Simulation summary

## C14 Laves phase TiFe2, transition: Curie
PBE force theorem results
Curie-Weiss temperature by the force theorem: 1192 K
magnon bandwidth by the force theorem: 572 meV
spin-wave stiffness by the force theorem: 476 meV Å²

## Co6Zn (R-3, no. 148), transition: Curie
LDA force theorem results
Curie-Weiss temperature by the force theorem: 1132 K
magnon bandwidth by the force theorem: 561 meV
spin-wave stiffness by the force theorem: 502 meV Å²